Calculated properties

formula  space group  theory  result
TaMnP  P4/nmm  PBE  conventional cell volume (6 atoms) 80.32 Å³
SrLa$_2$HfO$_6$  R$\bar{3}$, No. 148  r2SCAN  conventional cell volume (hexagonal axes, 30 atoms) 473.9 Å³
PbGe  P6$_3$mc, No. 186  LAK  conventional cell volume 138.3 Å³; number of formula units Z 2
CsCl-type LiHg  -  PW91  conventional cell volume 34.86 Å³; number of atoms in the cell 2
Pd$_4$CuAs$_2$  P4/mmm, No. 123  r2SCAN  conventional cell volume (7 atoms) 108.4 Å³
NiAu2ZrO4  P-1  r2SCAN+U  conventional cell volume 213.8 Å³; number of atoms in the cell 16; volume per atom 13.36 Å³
Sc$_2$MgPt$_2$  P4/mbm, No. 127  r2SCAN  conventional cell volume (Z = 2) 190.4 Å³
eta2-AlCu  C2/m, No. 12  LDA  conventional cell volume (Z = 10) 263.6 Å³; volume per atom 13.18 Å³
BaLaS$_2$F  P4/nmm, No. 129  PET-OMat-S (machine-learned potential)  conventional cell volume (10 atoms) 265.6 Å³; volume per atom 26.56 Å³
monazite-type strontium chromate  -  RPBE  conventional cell volume (24 atoms) 381.1 Å³
cesium hydrogen difluoride  C2/m, No. 12  SevenNet-0 (machine-learned potential)  conventional cell volume (8 atoms) 194.1 Å³
Ti2AlC MAX phase  P63/mmc  BEEF-vdW  conventional cell volume 111.4 Å³; number of formula units Z 2; volume per atom 13.93 Å³